Task: estimate the r²SCAN result for Sc6Fe2Sn in Immm.
Answer: nearest neighbours (Fe–Fe) 2.16 Å, nearest neighbours (Sc–Fe) 2.62 Å and nearest neighbours (Sc–Sn) 2.96 Å

Q: What does r²SCAN give for IrNa$_{6}$O$_{6}$ in R-3, No. 148?
A: The gap slope with pressure is -7.3 meV/GPa, the computed gap slope with log volume is 0.33 eV, the computed least direct gap slope with log volume is 0.27 eV, the log moment slope with log volume is 0.05 and the hydrostatic bulk modulus is 44.6 GPa.

Task: estimate the optB88-vdW result for NiS2 in R-3m.
Answer: density of states within about 0.2 eV of the Fermi level 0.524 states/eV per atom and mean Fermi velocity 3.206 10⁵ m/s

Q: What does r2SCAN+U give for tetragonal perovskite bismuth cobaltite?
A: The largest spin moment within a sphere is 2.72 μB.
Measurements on it find an ordered moment of 3.24 μB (tetragonal, for Co).

Q: What does r²SCAN give for CuLi$_{4}$NaSb$_{2}$ in Cc, No. 9?
A: The volume is 19 Å³/atom.

Task: estimate the PET-OMat-S (machine-learned potential) result for ordered PbS$_{0.25}$Se$_{0.5}$Te$_{0.25}$ in Pmm2, No. 25.
Answer: volume 31 Å³/atom

Q: What does r²SCAN give for Y_Ti at the Ti(0001)/4H-SiC(0001) interface (3.05·10¹⁴ at./cm²) (remark: an idealized interface; this method failed its lab check on Si and Ge)?
A: The shift of the electron barrier (doped less clean) is 0.04 eV.

Q: What does r²SCAN give for AuRh$_{3}$La$_{2}$As$_{4}$ in P-4m2, No. 115?
A: The permittivity at 633 nm (ε1) is 2.1 and the permittivity at 633 nm (ε2) is 12.

Task: estimate the r²SCAN result for Ca$_{2}$Si$_{9}$B$_{36}$C in Cm, No. 8 (at 300 kelvin).
Answer: frequency below which heat is carried (50%) 104 cm-1 and frequency below which heat is carried (90%) 160 cm-1

Task: estimate the r2SCAN+rVV10 result for KHBr in C2/m, No. 12.
Answer: nearest neighbours (H–H) 0.75 Å, nearest neighbours (H–Br) 2.94 Å and nearest neighbours (K–H) 3.02 Å

Q: What does r2SCAN with HSE06 band edges give for substitutional F on the S site (FS) in GaCdCuS$_{3}$ in Cm, No. 8 (2a (0.51, 0, 0.23), allowed μ$_{i}$ giving the lowest defect ΔH$_{f}$)?
A: The formation energy with Fermi level in mid gap is 1.08 eV.

Q: What does r²SCAN give for HfPtCuZn in F-43m?
A: The bulk modulus is 168 GPa.